DFT results

Sc6PtAs2S3 (C2/m); DFT-r2SCAN; stiffness coefficient c46: -10.4 GPa
2D heterostructure Mo0.75W0.25Te2/PtTeS; r2SCAN+rVV10 (remark: unreliable, as it has next to no gap); E_bind: 18.03 meV/Å^2; van der Waals gap: 3.444 Å; interfacial dipole: -0.607 eV
NpMo2O6 (P42/mnm); r2SCAN+U; volume magnetization μ0M: 0.71 T
ScAlTeO6(0001) surface (P-31c), a half-occupied layer of Sc termination above 3 O, from the bulk band edges; DFT-r2SCAN; valence band maximum below the vacuum level: 8.9 eV
Nb15Ru (Pm-3m); DFT-r2SCAN; maximum phonon energy: 28 meV
PbSiTeO6 (P312); DD-PBE0; calculated energy gap: 4.6 eV
C14H4N2O8Pb2 (C2/c); r2SCAN+rVV10; effective electron mass in the b direction: 1.5 m_e; effective electron mass in the c direction: 2.5 m_e
AgSbTeSe (Cm); DFT-HSE06; calculated energy gap: 0.1 eV